First-principles data

Sc2InGa3N6 (space group P-3m1) / PET-OMAD-S+D3(BJ) (machine-learned potential) / volume of the conventional unit cell (Z = 1) 123.4 Å³
TaSbO4F2 (space group P-1) / r²SCAN / volume of the conventional unit cell (32 atoms) 440.0 Å³ / volume per atom 13.75 Å³
B3AlPSb3 (space group R3m) / r²SCAN+D3(BJ)-ATM / volume of the conventional unit cell (hexagonal axes) 447.2 Å³ / number of formula units Z 3
ZrTi2O6 (space group C2) / PBEsol (remark: doubtful) / volume of the conventional unit cell 379.9 Å³ / number of atoms in the cell 18
BaCoIn3 (space group Pm-3m) / HSE06 / volume of the conventional unit cell 126.7 Å³ / number of atoms in the cell 5 / volume per atom 25.34 Å³
ZrSi3O8 (space group Pmmm) / PET-OMat-S+D3(BJ) (machine-learned potential) / volume of the conventional unit cell (Z = 1) 111.1 Å³
CaIn2S4 (space group Imma) / r²SCAN+rVV10 / volume of the conventional unit cell 670.0 Å³ / number of formula units Z 4 / volume per atom 23.93 Å³
BaY2Mn2O7 (space group I4/mmm) / PBE+U / volume of the conventional unit cell (24 atoms) 310.1 Å³ / volume per atom 12.92 Å³
SrCaPd2O5 (space group P21212) / r²SCAN / volume of the conventional unit cell (Z = 8) 1032 Å³
Au8Al (space group I4/mmm) / SevenNet-l3i5 (machine-learned potential) / volume of the conventional unit cell 319.3 Å³ / number of atoms in the cell 18
emplectite CuBiS2 / PBEsol / volume of the conventional unit cell 339.1 Å³ / number of formula units Z 4
GeSb2Se4 (space group R3m) / LDA / volume of the conventional unit cell (hexagonal axes) 509.9 Å³ / number of formula units Z 3
moschelite (dimercury diiodide) / SevenNet-0+D3(BJ) (machine-learned potential) / volume of the conventional unit cell (8 atoms) 281.2 Å³
HgCd6SeTe6 (space group R3m) / r²SCAN0 / volume of the conventional unit cell (hexagonal axes, Z = 3) 1423 Å³
V6GaN (space group R-3) / PBEsol / volume of the conventional unit cell (hexagonal axes, 24 atoms) 295.3 Å³
CoPb2 (space group I4/mcm) / r²SCAN / volume of the conventional unit cell (12 atoms) 267.4 Å³ / volume per atom 22.28 Å³
Pd2GeSi (space group P21/m) / MACE-MPA-0 (machine-learned potential) / volume of the conventional unit cell 124.3 Å³ / number of formula units Z 2 / volume per atom 15.54 Å³
InGa2P3 (space group P3m1) / MACE-MPA-0+D3(BJ) (machine-learned potential) / volume of the conventional unit cell (12 atoms) 266.3 Å³
W3Co2Al (space group P21/m) / r²SCAN / volume of the conventional unit cell (Z = 8) 660.0 Å³
Zr3Zn2In (space group P4/mmm) / r²SCAN / volume of the conventional unit cell 117.0 Å³ / number of formula units Z 1 / volume per atom 19.50 Å³
InAlSiO5 (space group Pnma) / r²SCAN / volume of the conventional unit cell (Z = 4) 365.8 Å³
HfTi2Se3S3 (space group R3) / r²SCAN+D4 / volume of the conventional unit cell (hexagonal axes) 595.4 Å³ / number of atoms in the cell 27
Ga2PSb (space group R3m) / LDA / volume of the conventional unit cell (hexagonal axes) 283.1 Å³ / number of formula units Z 3 / volume per atom 23.59 Å³
Zr2NbN3 (space group P-3m1) / SevenNet-0 (machine-learned potential) / volume of the conventional unit cell 71.38 Å³ / number of formula units Z 1 / volume per atom 11.90 Å³